At the PBEsol level, In2AlN2P (Imm2) shows a cell volume V (12 atoms) of 168.8 Å³ and a volume per atom of 14.06 Å³.
At the r2SCAN level, SrAuAl6 (P4/mmm) shows a cell volume V (Z = 1) of 163.4 Å³.
At the r²SCAN+rVV10 level, GeSi3C4 (Pmn21) shows a cell volume V of 170.9 Å³ and a number of formula units Z of 2.
According to r2SCAN, Heusler Pd2HfAl has a cell volume V of 260.8 Å³, a number of atoms in the cell of 16 and a volume per atom of 16.30 Å³.
At the r2SCAN level, NbV2B4 (Immm) shows a cell volume V of 127.8 Å³, a number of atoms in the cell of 14 and a volume per atom of 9.130 Å³.
According to GAM, PbHg7SSe7 (P3m1) has a cell volume V (16 atoms) of 535.0 Å³.
At the HSE06 level, ordered In0.5Al0.5S (Cm) shows a cell volume V (16 atoms) of 413.1 Å³ and a volume per atom of 25.82 Å³.
At the PBEsol level, MgZn4O5 (R3m) shows a cell volume V (hexagonal axes) of 355.5 Å³ and a number of formula units Z of 3.